Calculated properties

When La2Ir4Ge3P (space group P-4m2) is calculated with r²SCAN (remark: metallic, and in good metals electrons carry most of the heat), the bulk modulus divided by modulus of rigidity is 2.39, the longitudinal sound velocity is 4.69 km s⁻¹, the vt is 2.43 km s⁻¹, the average sound velocity is 2.72 km s⁻¹, the Debye temperature θD is 307 K and the minimum lattice thermal conductivity is 0.76 W/(m K).
We ran HSE06+SOC on alpha-tantalum hemicarbide (space group P-3m1) and found that its intrinsic thermopower at 300 K is -33 uV/K, its intrinsic thermopower at 600 K is -60 uV/K and its intrinsic thermopower at 900 K is -78 uV/K.
We ran r²SCAN on Fe2Ni3Cu (space group P4/mmm) and found that its volume is 11 Å³/atom.
We ran PBEsol+SOC on CaCu5-type SrPt5 and found that its a-axis resistivity at 300 K is 26 μΩ·cm and its ρc(300 K) is 19 μΩ·cm.
We ran r²SCAN on RhIrGe2 (space group Pmn21) and found that its ε″ (interband, 0.5 eV) is 17, its ε″ (interband, 0.75 eV) is 11, its ε″ (interband, 1 eV) is 9.4, its ε″ (interband, 1.25 eV) is 9.4, its ε″ (interband, 1.5 eV) is 11 and its ε″ (interband, 2 eV) is 17.
When Ba3SrGe2O8 (space group Amm2) is calculated with PBEsol, the electron band mass is 0.42 mₑ.
We ran r2SCAN+U and HSE06 on Fe10O11 (space group P-1) and found that its largest ωLO among the polar modes is 604 cm-1.
We ran HSE06 on InSbTe2 (space group P4/mmm) and found that its computed energy gap is 0.0 eV.
When CaMgAg5 (space group I-4m2) is calculated with HSE12s, the computed energy gap is 0.0 eV.
When Ti3Ga5 (space group Pmmm) is calculated with r²SCAN, the electronic DOS in a window of about ±0.2 eV centered on the Fermi energy is 0.465 states/eV per atom.
We ran GAM on Ga2InAs2Sb (space group P3m1) and found that its volume is 29 Å³/atom.
We ran r²SCAN on BaRuAl3 (space group Pm-3m) and found that its bulk modulus K is 79 GPa.
When YSc2Ga4 (space group I4/mmm) is calculated with r²SCAN, the principal EFG component Vzz at the Y site is 10.2 ×10²¹ V/m², the EFG asymmetry (Y) is 0.00, the principal EFG component Vzz at the Sc site is -0.51 ×10²¹ V/m², the EFG asymmetry (Sc) is 0.00, the unsigned quadrupole coupling constant (QCC) of Sc is 2.69 MHz and the highest pure quadrupole resonance frequency of scandium is 0.576 MHz.
When Ba migration by the vacancy mechanism in BaSiO3 (space group P212121) (charge: 2, path: the easiest) is calculated with HSE06 on a learned potential's paths, the diffusion barrier is 0.75 eV.
We ran PBEsol on Au3SbSe4 (space group P-43m) (remark: without LO-TO splitting) and found that its top zone-centre optical mode is 158 cm-1.
When the SbTe4(10-2) surface (space group C2/m) is calculated with r2SCAN+rVV10 (remark: perhaps lowered by a distortion), the E_surf is 0.2 J/m2.
When Ca2ZrTiAs4 (space group P2/m) is calculated with r²SCAN, the shortest Ti–As distance is 2.66 Å, the shortest Zr–As distance is 2.73 Å and the shortest Ca–As distance is 2.91 Å.
We ran PBEsol on HfAuSiAs (space group P4/nmm) and found that its heat of formation is -0.5 eV per atom.
When Mg2Zn5O7 (space group P21) is calculated with HSE06, the heat of formation is -1.9 eV per atom.
When (NH4)2Cu(PO3F)2·2H2O (space group C2/m) is calculated with r2SCAN+U+rVV10, the magnetic transition temperature (MFA) is 33 K, the Weiss temperature is -33 K, the total magnon bandwidth W_mag is 17 meV and the maximum spin wave speed c_max is 14 km s⁻¹.
When glassy Si0.79La0.21O1.426N0.313 is calculated with r²SCAN (remark: a learned potential made the glass), the formation energy is -2.699 eV per atom.
When Li2MnSnS4 (space group Pna21) is calculated with r2SCAN and HSE06 (remark: signs depend on the cell's orientation), the piezoelectric charge constant (d15) is 9.4 pC/N, the piezoelectric charge constant (d24) is 7.5 pC/N, the piezoelectric charge constant (d31) is 3.4 pC/N, the piezoelectric charge constant (d32) is 4.4 pC/N and the piezoelectric charge constant (d33) is -7.2 pC/N.
When Cs2Rb3F6 (space group C2/m) is calculated with r²SCAN, the occupation n_5p per Cs atom is 5.9, the Cs 5p-band center vs. EF (occupied states) is -5.00 eV, the occupation n_4p per Rb atom is 6.0, the Rb 4p-band center vs. EF (occupied states) is -7.25 eV, the occupation n_2p per F atom is 5.7 and the F 2p-band center vs. EF (occupied states) is -0.57 eV.
When the (001) surface of Ge7Si25 (space group P1) (ending in Ge3Si over GeSi3) is calculated with r²SCAN, the work function Φ is 4.8 eV.